* AsCsGaH [P3m1]: PBE0-1/3 conventional cell volume 98.03 Å³, number of atoms in the cell 4